DFT results

crystal; symmetry; system; method; mean atomic volume [Å³ per atom]
RuIn3; P42/mnm; -0.5% uniaxial strain along [100]; DFT-PBEsol; 22.0
Zr₄NiRu; I422, No. 97; -; DFT (r2SCAN); 19.3
ScZr₇Al₆; P6̄m2, No. 187; -; DFT (r2SCAN); 19.8
VW₂Mo; P4/mmm, No. 123; -; DFT (r2SCAN); 15.1